Simulation summary

[r2SCAN shifted to the HSE06 gap] Np3SrK4O12 in Im-3m, cubic: onset of direct absorption at 10 per μm = 4.51 eV, direct absorption at 589 nm = 0.00 per μm, efficiency of an ideal solar cell 0.5 μm thick by direct absorption = 0.0 %
[r2SCAN+rVV10 shifted to the HSE06 gap] ZnCdCs2Cl6 in Fm-3m, cubic: onset of direct absorption at 10 per μm = 5.71 eV, direct absorption at 589 nm = 0.00 per μm, efficiency of an ideal solar cell 0.5 μm thick by direct absorption = 1.0 %
[r2SCAN+U shifted to the HSE06 gap] Rb2GaVF6 in R-3m: onset of direct absorption at 10 per μm = 6.11 eV, direct absorption at 589 nm = 0.00 per μm, efficiency of an ideal solar cell 0.5 μm thick by direct absorption = 0.1 %
[r2SCAN+rVV10 shifted to the HSE06 gap] C12H20N6O8S2Zn in C2/m, monoclinic: onset of direct absorption at 10 per μm = 3.43 eV, direct absorption at 589 nm = 0.00 per μm, efficiency of an ideal solar cell 0.5 μm thick by direct absorption = 3.9 %
[r2SCAN+rVV10 shifted to the HSE06 gap] AgTbFr2Br6 in Fm-3m, cubic: onset of direct absorption at 10 per μm = 5.14 eV, direct absorption at 589 nm = 0.00 per μm, efficiency of an ideal solar cell 0.5 μm thick by direct absorption = 0.0 %
[r2SCAN shifted to the HSE06 gap] K2PdH6 in Fm-3m: onset of direct absorption at 10 per μm = 4.68 eV, direct absorption at 589 nm = 0.00 per μm, efficiency of an ideal solar cell 0.5 μm thick by direct absorption = 0.0 %
[r2SCAN shifted to the HSE06 gap] cubic rubidium hexafluorogermanate: onset of direct absorption at 10 per μm = 9.57 eV, direct absorption at 589 nm = 0.00 per μm, efficiency of an ideal solar cell 0.5 μm thick by direct absorption = 0.0 %
[r2SCAN+rVV10 shifted to the HSE06 gap] Cs2AgCmBr6 in Fm-3m, cubic: onset of direct absorption at 10 per μm = 5.90 eV, direct absorption at 589 nm = 0.00 per μm, efficiency of an ideal solar cell 0.5 μm thick by direct absorption = 0.0 %
[r2SCAN shifted to the HSE06 gap] Sr2TiGeO6 in Fm-3m: onset of direct absorption at 10 per μm = 5.01 eV, direct absorption at 589 nm = 0.00 per μm, efficiency of an ideal solar cell 0.5 μm thick by direct absorption = 0.0 %
[r2SCAN shifted to the HSE06 gap] Np3MnK4O12 in Im-3m, cubic: onset of direct absorption at 10 per μm = 4.01 eV, direct absorption at 589 nm = 0.00 per μm, efficiency of an ideal solar cell 0.5 μm thick by direct absorption = 2.0 %